Simulation summary

formula	space group	case	functional	remark	result
TaW5Mo2	Pbam	-	DFT (r2SCAN)	-	plasma frequency 6.41 eV; rms Fermi velocity 8.18 ×10⁵ m/s; resistivity times mean free path 10.6 ×10⁻¹⁶ Ω m²; lowest plasma frequency 6.27 eV; highest plasma frequency 6.51 eV; resistivity times mean free path along best axis 10.4 ×10⁻¹⁶ Ω m²
Mo3Ir5	Amm2	-	DFT (r2SCAN)	-	states at the Fermi level 0.62 per eV per atom
Te2Se	R3m	ε_biax = -1.2% in the (0001) plane	HSE06+D3	-	computed smallest direct gap 1.164 eV
Pd2BiSb	Pbcm	-	DFT (r2SCAN)	-	resistivity times mean free path along worst axis 13.6 ×10⁻¹⁶ Ω m²
ordered MgTe0.5S0.5	P3m1	-	r2SCAN+rVV10	-	bulk modulus 46 GPa
Pbcn MgNb2O6 (100)/C2/c SnNb2O6 (100)	-	-	r2SCAN+rVV10 with HSE06 band edges	-	valence offset (film less substrate) -2.24 eV; conduction offset (film less substrate) 0.46 eV
VMo5Al2	P-4m2	-	DFT (r2SCAN)	-	computed band gap 0.00 eV
BiRh3O6	Cmmm	at 300 K	DFT (r2SCAN)	-	frequency below which heat is carried (50%) 57 cm-1; frequency below which heat is carried (90%) 221 cm-1
Ho3Au3Sb4	I-43d	-	DFT (r2SCAN)	4f levels left out	gap slope with pressure -3.3 meV/GPa; computed gap slope with log volume 0.29 eV; computed least direct gap slope with log volume -1.25 eV; hydrostatic bulk modulus 89.3 GPa
Y2RhSbO7	Imma	-	DFT (r2SCAN)	-	mean Bader basin volume (Y) 12.2 Å³; mean Bader basin volume (Rh) 12.6 Å³; mean Bader basin volume (Sb) 9.1 Å³; mean Bader basin volume (O) 12.6 Å³
HfSnS3	Pnma	Nb on Hf's site	r2SCAN+rVV10 with HSE06 band edges	-	emission width at 300 K (hole capture at charge 0) 0.30 eV
BaCuScTe2Se	Cmcm	zirconium-for-scandium substitution (ZrSc)	r2SCAN+rVV10 with HSE06 band edges	further charges may be stable	transition level above valence band (+1/0) 0.78 eV; transition level below conduction band (+1/0) 0.24 eV